Calculated properties

With LDA, we obtain for ZrTa2C [Cmmm] a density of states within about 0.2 eV of the Fermi energy of 0.492 states/eV per atom and an average vF of 3.656 10⁵ m/s.